r²SCAN run on KHgBC3N3Cl in P21/c, no. 14 finished: electrons per atom (filled shells, K 3p) = 6.0, band centre from the valence band top (filled shells, K 3p) = -11.14 eV, electrons per atom (filled shells, Hg 5d) = 9.9, band centre from the valence band top (filled shells, Hg 5d) = -4.92 eV, electrons per atom (filled shells, B 2p) = 2.5, band centre from the valence band top (filled shells, B 2p) = -4.66 eV
r²SCAN run on AmS (americium monosulfide) in Fm-3m, no. 225 finished: electrons per atom (filled shells, Am 6d) = 1.7, electrons per atom (filled shells, Am 5f) = 6.8, band centre from the Fermi level (filled shells, Am 5f) = -0.70 eV, electrons per atom (filled shells, S 3p) = 4.4, band centre from the Fermi level (filled shells, S 3p) = -4.30 eV
r²SCAN run on La(SO4)(OH) in P21/c, no. 14 finished: electrons per atom (filled shells, La 5d) = 1.1, band centre from the valence band top (filled shells, La 5d) = -3.22 eV, electrons per atom (filled shells, La 4f) = 0.2, band centre from the valence band top (filled shells, La 4f) = -1.97 eV, electrons per atom (filled shells, H 1s) = 0.3, band centre from the valence band top (filled shells, H 1s) = -4.60 eV
r2SCAN+rVV10 run on C26H22N4O4 in P-1, no. 2 finished: electrons per atom (filled shells, C 2p) = 2.7, band centre from the valence band top (filled shells, C 2p) = -4.78 eV, electrons per atom (filled shells, H 1s) = 0.7, band centre from the valence band top (filled shells, H 1s) = -5.84 eV, electrons per atom (filled shells, O 2p) = 4.7, band centre from the valence band top (filled shells, O 2p) = -3.65 eV
r²SCAN run on FeZn2 in Cmcm, no. 63 finished: electrons per atom (filled shells, Fe 3d) = 6.9, band centre from the Fermi level (filled shells, Fe 3d) = -2.59 eV, electrons per atom (filled shells, Zn 3d) = 10, band centre from the Fermi level (filled shells, Zn 3d) = -7.80 eV
r²SCAN run on Ca5In2Ge in I4/mcm, no. 140 finished: electrons per atom (filled shells, In 5s) = 1.5, band centre from the Fermi level (filled shells, In 5s) = -5.34 eV, electrons per atom (filled shells, In 5p) = 3.2, band centre from the Fermi level (filled shells, In 5p) = -1.31 eV, electrons per atom (filled shells, Ge 4s) = 1.8, band centre from the Fermi level (filled shells, Ge 4s) = -7.68 eV
r²SCAN run on ScNbCo2Sb2 in Pmn21, no. 31 finished: electrons per atom (filled shells, Sb 5s) = 1.5, band centre from the valence band top (filled shells, Sb 5s) = -10.08 eV, electrons per atom (filled shells, Sb 5p) = 3.7, band centre from the valence band top (filled shells, Sb 5p) = -3.54 eV
r²SCAN run on Rh6Be5As in Cmmm finished: electrons per atom (filled shells, Rh 4d) = 8.3, band centre from the Fermi level (filled shells, Rh 4d) = -2.90 eV, electrons per atom (filled shells, As 4s) = 1.3, band centre from the Fermi level (filled shells, As 4s) = -13.28 eV, electrons per atom (filled shells, As 4p) = 3.1, band centre from the Fermi level (filled shells, As 4p) = -6.03 eV
r²SCAN run on Na2Ca2F7 in P-4m2, no. 115 finished: electrons per atom (filled shells, F 2p) = 5.7, band centre from the valence band top (filled shells, F 2p) = -1.34 eV
r²SCAN run on Na4PbCe3S8 in R-3m, no. 166 finished: electrons per atom (filled shells, S 3p) = 4.8, band centre from the Fermi level (filled shells, S 3p) = -2.47 eV
r2SCAN+U run on PbNi3(P2O7)2 in P21/c, no. 14 finished: electrons per atom (filled shells, P 3p) = 1.1, band centre from the valence band top (filled shells, P 3p) = -5.67 eV, electrons per atom (filled shells, O 2p) = 5.1, band centre from the valence band top (filled shells, O 2p) = -3.31 eV
r²SCAN run on Ti3Rh6Al in P21/m, no. 11 finished: electrons per atom (filled shells, Ti 3d) = 2.7, band centre from the Fermi level (filled shells, Ti 3d) = -2.67 eV, electrons per atom (filled shells, Rh 4d) = 8.3, band centre from the Fermi level (filled shells, Rh 4d) = -3.03 eV, electrons per atom (filled shells, Al 3p) = 2.2, band centre from the Fermi level (filled shells, Al 3p) = -3.88 eV
r²SCAN run on MnNi2Rh in I-4m2, no. 119 finished: electrons per atom (filled shells, Mn 3d) = 5.6, band centre from the Fermi level (filled shells, Mn 3d) = -2.90 eV, electrons per atom (filled shells, Ni 3d) = 8.8, band centre from the Fermi level (filled shells, Ni 3d) = -2.00 eV, electrons per atom (filled shells, Rh 4d) = 8.4, band centre from the Fermi level (filled shells, Rh 4d) = -3.01 eV
r2SCAN+rVV10 run on AgCuCl6 in P-1 finished: electrons per atom (filled shells, Ag 4d) = 9.5, band centre from the valence band top (filled shells, Ag 4d) = -3.46 eV, electrons per atom (filled shells, Cu 3d) = 9.4, band centre from the valence band top (filled shells, Cu 3d) = -2.33 eV, electrons per atom (filled shells, Cl 3p) = 5.3, band centre from the valence band top (filled shells, Cl 3p) = -2.89 eV
r²SCAN run on MoFeAs in Pnma, no. 62 finished: electrons per atom (filled shells, Mo 4d) = 5.5, band centre from the Fermi level (filled shells, Mo 4d) = -2.76 eV, electrons per atom (filled shells, Fe 3d) = 6.9, band centre from the Fermi level (filled shells, Fe 3d) = -2.31 eV, electrons per atom (filled shells, As 4s) = 1.5, band centre from the Fermi level (filled shells, As 4s) = -13.02 eV
r²SCAN run on NbPd9Ga2 in P4/mmm, no. 123 finished: electrons per atom (filled shells, Nb 4d) = 3.9, band centre from the Fermi level (filled shells, Nb 4d) = -3.31 eV, electrons per atom (filled shells, Pd 4d) = 9.3, band centre from the Fermi level (filled shells, Pd 4d) = -2.94 eV, electrons per atom (filled shells, Ga 4s) = 1.2, band centre from the Fermi level (filled shells, Ga 4s) = -6.33 eV
r²SCAN run on Cd2Os(CN)6 (cadmium hexacyanoosmate(II)) in P-31m, no. 162 finished: electrons per atom (filled shells, Cd 4d) = 9.9, band centre from the valence band top (filled shells, Cd 4d) = -7.22 eV, electrons per atom (filled shells, Os 5d) = 6.7, band centre from the valence band top (filled shells, Os 5d) = -2.55 eV, electrons per atom (filled shells, C 2p) = 2.4, band centre from the valence band top (filled shells, C 2p) = -3.88 eV
r2SCAN+rVV10 run on Ba2ZnSbS5 in Cmc21, no. 36 finished: electrons per atom (filled shells, Ba 5p) = 6.0, band centre from the Fermi level (filled shells, Ba 5p) = -12.31 eV, electrons per atom (filled shells, Zn 3d) = 10, band centre from the Fermi level (filled shells, Zn 3d) = -6.42 eV, electrons per atom (filled shells, Sb 5s) = 1.7, band centre from the Fermi level (filled shells, Sb 5s) = -9.24 eV
r²SCAN run on AgCu2TaS4 in I-42m, no. 121 finished: electrons per atom (filled shells, Ag 4d) = 9.8, band centre from the valence band top (filled shells, Ag 4d) = -3.61 eV, electrons per atom (filled shells, Cu 3d) = 9.7, band centre from the valence band top (filled shells, Cu 3d) = -1.78 eV, electrons per atom (filled shells, Ta 5d) = 3.6, electrons per atom (filled shells, S 3p) = 4.8
r2SCAN+rVV10 run on Ba6AgBi2I3 in C2/m, no. 12 finished: electrons per atom (filled shells, Bi 6p) = 5.0, band centre from the Fermi level (filled shells, Bi 6p) = -1.80 eV, electrons per atom (filled shells, I 5p) = 5.7, band centre from the Fermi level (filled shells, I 5p) = -5.20 eV
r²SCAN run on ScV2 in I4/mmm, no. 139 finished: electrons per atom (filled shells, Sc 3d) = 1.9, band centre from the Fermi level (filled shells, Sc 3d) = -1.31 eV, electrons per atom (filled shells, V 3d) = 4.0, band centre from the Fermi level (filled shells, V 3d) = -1.16 eV
r2SCAN+U run on NaPuO(PO4) in C2/c, no. 15 finished: electrons per atom (filled shells, O 2p) = 4.9, band centre from the valence band top (filled shells, O 2p) = -3.54 eV
r²SCAN run on LaRh6GeSb3 in P-6m2, no. 187 finished: electrons per atom (filled shells, Sb 5p) = 3.2, band centre from the Fermi level (filled shells, Sb 5p) = -4.44 eV
r²SCAN run on Y2TiRh5B2 in P4/mbm finished: electrons per atom (filled shells, B 2p) = 2.4, band centre from the Fermi level (filled shells, B 2p) = -4.29 eV